Calculated properties

Crystal; Symmetry; Case; expt.; Method; Remark; Result
orthorhombic YScCu(001); Pnma, #62; Y termination above Cu; -; DFT (r2SCAN); -; Δz of surface Y (positive away from the slab center) -0.04 Å
cubic Cs₂Sr₂(CO₃)₃; I2₁3, #199; -; -; DFT (r2SCAN); -; "upper limit of the phonon spectrum 1506 1/cm; frequency of the highest longitudinal optical (LO) mode at the Γ point 1496 1/cm; centroid of the phonon DOS 474 1/cm; Debye temperature from the mean phonon frequency 910 K; max. phononic bandgap width 428 1/cm; zero-point energy 88.2 meV/atom"
rhombohedral GaAl₂Ge; R3m, #160; -; -; LDA (VWN); -; "DOS within ~0.2 eV of EF 0.280 states/eV per atom; mean carrier speed at the Fermi energy 9.949 10⁵ m/s"
interface of InP₀.₉₃₇₅As₀.₀₆₂₅ with InP₀.₂₅As₀.₇₅ (substrate: AlAs₀.₂₅Sb₀.₇₅(001)); -; -; -; HSE06 + spin-orbit coupling; -; "conduction band offset of InP0.25As0.75 with respect to InP0.9375As0.0625 -0.314 eV; valence band offset of InP0.9375As0.0625 with respect to InP0.25As0.75 -0.186 eV; calculated energy gap of InP0.9375As0.0625 1.039 eV; calculated energy gap of InP0.25As0.75 0.539 eV"
fluorite CaF₂(111) with a bcc W(111) overlayer; -; -; -; r2SCAN+rVV10; this method failed a lab check: work of separation; work of separation (WoS) 0.721 J/m2
orthorhombic SrMgSnSe₄; Fdd2, #43; -; -; AM05; -; enthalpy of formation -1.08 eV per atom
hexagonal Al₅C₃N; P6₃mc, #186; point defect B(C), at (0, 0, 0.35), Wyckoff 2a; -; hybrid DFT (HSE06); -; "charge-state transition level (0/−) referenced to the VBM 0.16 eV; charge-state transition level (0/−) under the CBM 1.47 eV"
orthorhombic LiUPuSe₄; Imma, #74; -; -; r2SCAN+rVV10; -; "PDOS(EF) of uranium 6d orbitals per eV per atom of U 0.028; PDOS(EF) of uranium 5f orbitals per eV per atom of U 0.65; PDOS(EF) of plutonium 6d orbitals per eV per atom of Pu 0.084; PDOS(EF) of plutonium 5f orbitals per eV per atom of Pu 0.13; PDOS(EF) of selenium 4p orbitals per eV per atom of Se 0.021"
orthorhombic CsRbAuAs; Ama2, #40; -; -; r2SCAN+rVV10; -; "hole eff. mass (c direction) 1.3 m_e; hole effective mass along [100] 2.7 m_e; effective hole mass parallel to b 2.8 m_e"
hexagonal Sc₂WAl₃; P6₃/mmc, #194; -; -; DFT (r2SCAN); -; "reflectance at a wavelength of 450 nm 56 %; reflectance at a wavelength of 550 nm 53 %; reflectance at a wavelength of 633 nm 54 %; reflectance at a wavelength of 650 nm 54 %"
rhombohedral Ni₂Fe₃W(PO₄)₆; R3, #146; -; -; r2SCAN+U; -; "E_hull 29 meV/atom; theoretical density 3.97 g cm⁻³"
tetragonal Zn₂GeS₄; I4̄, #82; -; -; an optimally tuned hybrid with spin-orbit coupling; -; calculated band gap Eg 3.55 eV
rhombohedral AgInSe₂; R3m, #160; -; AgInSe2 (I-42d): formation enthalpy = -241.8 kJ/mol; PET-OMat-S (machine-learned potential); -; enthalpy of formation -0.36 eV per atom
monolayer PtSe2 on Rh(110); -; -; -; r2SCAN+rVV10; -; "ideal work of separation (unrelaxed) 1.91 J/m2; equilibrium interlayer distance deq 2.13 Å; work function Φ of the contact 4.50 eV; vacuum level change (sheet-covered minus bare surface) 0.531 eV"
monoclinic CaTi₄O₈; C2/m, #12; -; -; r2SCAN+U; -; bulk modulus B0 93 GPa
rhombohedral CaLaNi₁₇; R3m, #160; -; -; DFT (r2SCAN); -; "G 81 GPa; Young's modulus E 206 GPa"